| Compound | Space group | System | Functional | Seebeck coefficient at 300 K (doping 1e+18 per cm³) [μV/K] | Seebeck coefficient at 300 K (doping 1e+19 per cm³) [μV/K] | Seebeck coefficient at 300 K (doping 1e+20 per cm³) [μV/K] | Seebeck coefficient at 300 K (doping 1e+21 per cm³) [μV/K] |
|---|---|---|---|---|---|---|---|
| BaTi(PO4)2 | C2/m | electrons | r²SCAN with spin–orbit coupling | -732 | -533 | -335 | -136 |